First-principles data

CsRb3Cu2As2 (Pm) was studied in r²SCAN+rVV10, where its energy above the hull (EAH) equals 5 meV/atom, its energy of cohesion equals 2.63 eV/atom and its ρ equals 4.45 g/cc.
Ra2MgPoO6 (Fm-3m) was studied in DFT (r2SCAN), where its energy above the hull (EAH) equals 0.0 meV/atom, its energy of cohesion equals 4.59 eV/atom, its ρ equals 8.69 g/cc and its formation energy per atom including spin-orbit coupling equals -2.128 eV/atom.
Within r²SCAN+rVV10, MgIn2SnAs4 (I-42m) is found to have an energy above the hull (EAH) of 0.0 meV/atom, an energy of cohesion of 3.23 eV/atom, a ρ of 5.03 g/cc and a formation energy per atom including spin-orbit coupling of -0.381 eV/atom.
Within r²SCAN+rVV10, KNa3Cl4 (Cmmm) is found to have an energy above the hull (EAH) of 25 meV/atom, an energy of cohesion of 3.35 eV/atom and a ρ of 2.18 g/cc.
Within DFT (r2SCAN), Tl4PbPu3O12 (Im-3m) is found to have an energy above the hull (EAH) of 92 meV/atom, an energy of cohesion of 4.74 eV/atom, a ρ of 9.83 g/cc and a formation energy per atom including spin-orbit coupling of -2.001 eV/atom.
Within DFT (r2SCAN), Na2AgPbF8 (Cmmm) is found to have an energy above the hull (EAH) of 32 meV/atom, an energy of cohesion of 3.47 eV/atom, a ρ of 4.75 g/cc and a formation energy per atom including spin-orbit coupling of -2.209 eV/atom.
Within DFT (r2SCAN), potassium magnesium orthovanadate (R-3) is found to have an energy above the hull (EAH) of 0.0 meV/atom, an energy of cohesion of 5.36 eV/atom and a ρ of 2.79 g/cc.
Within r²SCAN+rVV10, Cu3TaTe4 (P-43m) is found to have an energy above the hull (EAH) of 0.0 meV/atom, an energy of cohesion of 4.14 eV/atom, a ρ of 7.12 g/cc and a formation energy per atom including spin-orbit coupling of -0.290 eV/atom.
PdGa2I4Br2Cl2 (C2/m) was studied in r²SCAN+rVV10, where its energy above the hull (EAH) equals 7 meV/atom, its energy of cohesion equals 2.74 eV/atom, its ρ equals 4.41 g/cc and its formation energy per atom including spin-orbit coupling equals -0.744 eV/atom.
SnSiO3 (P2/c) was studied in DFT (r2SCAN), where its energy above the hull (EAH) equals 38 meV/atom, its energy of cohesion equals 5.63 eV/atom, its ρ equals 4.35 g/cc and its formation energy per atom including spin-orbit coupling equals -2.330 eV/atom.
As measured, Ho7FeI12 (R-3) has a density of 6.323 g/cm³ (single crystal, 293 K, X-ray density, single-crystal X-ray diffraction). Ho7FeI12 (R-3) was studied in r²SCAN+rVV10 (remark: 4f levels left out), where its energy above the hull (EAH) equals 0.0 meV/atom, its ρ equals 6.37 g/cc and its M_tot (excl. 4f) equals 1 μB per formula unit.
Y2Te5O13 (P-1) was studied in r²SCAN+rVV10, where its energy above the hull (EAH) equals 5 meV/atom, its energy of cohesion equals 4.83 eV/atom, its ρ equals 5.64 g/cc and its formation energy per atom including spin-orbit coupling equals -1.900 eV/atom.
Within r²SCAN+rVV10, C9H11NO5 (P21) is found to have an energy above the hull (EAH) of 261 meV/atom, an energy of cohesion of 4.78 eV/atom and a ρ of 1.61 g/cc.
La2MnRhO6 (C2/m) was studied in r²SCAN+U, where its energy above the hull (EAH) equals 20 meV/atom and its ρ equals 7.16 g/cc.
Within DFT (r2SCAN), HfGe2O6 (C2/c) is found to have an energy above the hull (EAH) of 63 meV/atom, an energy of cohesion of 5.89 eV/atom, a ρ of 5.53 g/cc and a formation energy per atom including spin-orbit coupling of -2.427 eV/atom.
Within DFT (r2SCAN), TlBa2Nb3O10 (P4/mmm) is found to have an energy above the hull (EAH) of 17 meV/atom, an energy of cohesion of 6.27 eV/atom, a ρ of 6.23 g/cc and a formation energy per atom including spin-orbit coupling of -2.887 eV/atom.
GaNpCl4 (R-3m) was studied in r²SCAN+rVV10, where its energy above the hull (EAH) equals 126 meV/atom, its energy of cohesion equals 4.08 eV/atom, its ρ equals 4.54 g/cc and its formation energy per atom including spin-orbit coupling equals -1.832 eV/atom.
Within r²SCAN+rVV10, Sr2SnSe4 (P21/m) is found to have an energy above the hull (EAH) of 51 meV/atom, an energy of cohesion of 4.10 eV/atom, a ρ of 4.85 g/cc and a formation energy per atom including spin-orbit coupling of -1.501 eV/atom.
Within r²SCAN+rVV10, Tl3AtBr2 (Immm) is found to have an energy above the hull (EAH) of 40 meV/atom, a ρ of 7.04 g/cc and a formation energy per atom including spin-orbit coupling of -0.690 eV/atom.
CuTaS3 (P21/m) was studied in r²SCAN+rVV10, where its energy above the hull (EAH) equals 59 meV/atom, its energy of cohesion equals 5.20 eV/atom, its ρ equals 5.63 g/cc and its formation energy per atom including spin-orbit coupling equals -0.853 eV/atom.
Within DFT (r2SCAN), TiFe3Al2 (P4/mmm) is found to have an energy above the hull (EAH) of 90 meV/atom, an energy of cohesion of 4.52 eV/atom and a ρ of 6.05 g/cc.
Experimentally, BaB2O4 (β, R3c) has a density of 3.85 g/cm³ (calculated from X-ray cell, X-ray diffraction). Within DFT (r2SCAN), alpha-barium metaborate is found to have an energy above the hull (EAH) of 8 meV/atom, an energy of cohesion of 6.58 eV/atom and a ρ of 3.72 g/cc.
Within DFT (r2SCAN), Li4CrNbTe2O12 (P1) is found to have an energy above the hull (EAH) of 24 meV/atom, an energy of cohesion of 4.72 eV/atom, a ρ of 5.13 g/cc and a formation energy per atom including spin-orbit coupling of -1.975 eV/atom.
C18H42N4O4 (P-1) was studied in r²SCAN+rVV10, where its energy above the hull (EAH) equals 53 meV/atom, its energy of cohesion equals 4.26 eV/atom and its ρ equals 1.24 g/cc.